First-principles data

1. orthorhombic CdH2SBr2 (No. 36): r²SCAN+rVV10 E above hull 39 meV per atom, energy of cohesion 2.58 eV/atom, mass density 3.96 g/cm3